First-principles data

Crystal & Space group & Method & Result \\
\hline
I2 N2 Nb1 Ta1 & Pmm2 & r2SCAN+rVV10 & unit cell volume 131.4 Å³; number of formula units Z 1; volume per atom 21.90 Å³ \\
ordered Sn$_{0.5}$Ge$_{0.5}$S & P4/nmm & DFT-LDA & unit cell volume (8 atoms) 176.2 Å³ \\
Ca1 In2 Te4 & Cccm & r2SCAN+rVV10 & unit cell volume 949.8 Å³; number of atoms in the cell 28 \\
Ge1 Sn1 & P2 & GFN1-xTB (tight binding) & unit cell volume 161.1 Å³; number of formula units Z 4 \\
LaBi3Ge3Se3S9 & R3c & r2SCAN meta-GGA & unit cell volume (hexagonal axes) 2822 Å³; number of formula units Z 6 \\
La5 N2 O14 Y1 & P-1 & r2SCAN meta-GGA & unit cell volume 705.3 Å³; number of formula units Z 2 \\
Na3 Pt10 Si5 & R32 & r2SCAN meta-GGA & unit cell volume (hexagonal axes, Z = 3) 914.2 Å³ \\
μ-Nb$_6$Fe$_7$ & - & MEAM (force field) & unit cell volume (hexagonal axes) 562.8 Å³; number of atoms in the cell 39 \\
magnesium tantalate (MgTa$_2$O$_6$) & C2/m & DFT (PBEsol) & unit cell volume (Z = 2) 222.0 Å³; volume per atom 12.33 Å³ \\
Ni2 Sb1 Tm5 & I4/mcm & DFT (PBE) & unit cell volume (Z = 4) 745.9 Å³ \\
zinc selenide (ZnSe) & - & PBEsol+D3(BJ) & unit cell volume 173.1 Å³; number of formula units Z 4 \\
Ca2 O7 Sr1 Ti2 & I4/mmm & r2SCAN meta-GGA & unit cell volume 293.3 Å³; number of formula units Z 2 \\
Ag1 Al7 & R-3m & PET-OMat-S (machine-learned potential) & unit cell volume (hexagonal axes, 24 atoms) 397.6 Å³ \\
Rh3 W1 & P6$_3$/mmc & DFT (PBEsol) & unit cell volume 110.9 Å³; number of formula units Z 2; volume per atom 13.86 Å³ \\
Ag2PbMnCl6 & R-3 & PET-OMat-S (machine-learned potential) & unit cell volume (hexagonal axes, Z = 3) 802.5 Å³ \\
Br4 Fe1 Tl1 & Pnna & r2SCAN+rVV10 & unit cell volume (Z = 4) 778.3 Å³ \\
Ba1 Ce2 O4 & Pnma & r2SCAN meta-GGA & unit cell volume (28 atoms) 486.1 Å³; volume per atom 17.36 Å³ \\
Fe7Co & Im-3m & EAM (force field) & unit cell volume (16 atoms) 186.3 Å³; volume per atom 11.64 Å³ \\
Mo1 S3 Se1 W1 & P3m1 & PBE+D3(BJ) & unit cell volume (6 atoms) 107.4 Å³; volume per atom 17.90 Å³ \\
Al1 Bi3 Sc2 & P-6m2 & DFT (PBE) & unit cell volume (Z = 1) 167.3 Å³; volume per atom 27.89 Å³ \\
Hg2In & I4/mmm & PBE+D3 & unit cell volume 157.4 Å³; number of formula units Z 2 \\
Cl2 Cs3 N6 Rb1 & P4 & DFT-LDA & unit cell volume 273.9 Å³; number of formula units Z 1 \\
Hf2 N5 Ta3 & Amm2 & r2SCAN meta-GGA & unit cell volume (Z = 2) 223.9 Å³ \\
Cu2PtGa & Pmmn & r2SCAN meta-GGA & unit cell volume 105.0 Å³; number of formula units Z 2; volume per atom 13.12 Å³ \\
Ca2 O6 Sn1 Zr1 & Fm-3m & r2SCAN meta-GGA & unit cell volume (40 atoms) 538.3 Å³ \\
Ag1 Cs1 H2 & Immm & r2SCAN meta-GGA & unit cell volume 364.5 Å³; number of formula units Z 4 \\
NiScRhO5 & P21/c & r2SCAN+U & unit cell volume (64 atoms) 640.0 Å³ \\
titanium dioxide (TiO$_2$) & P4$_2$/nmc & DFT (PBE) & unit cell volume (6 atoms) 61.21 Å³ \\
Bi1 K1 S1 Te1 & R3m & PET-OMAD-S (machine-learned potential) & unit cell volume (hexagonal axes) 373.3 Å³; number of formula units Z 3 \\
Fe1 V6 W1 & Amm2 & PET-OMat-S (machine-learned potential) & unit cell volume (Z = 2) 212.8 Å³; volume per atom 13.30 Å³ \\
Au1 W1 & Pm-3m & EAM (force field) & unit cell volume (Z = 1) 33.92 Å³ \\
3R-tantalum diselenide & - & BEEF-vdW & unit cell volume (hexagonal axes, 9 atoms) 216.3 Å³ \\